Calculated properties

PET-OMat-S (machine-learned potential) gives Pt2Cu5 [C2/c] a unit-cell volume (28 atoms) of 365.5 Å³ and a volume per atom of 13.05 Å³.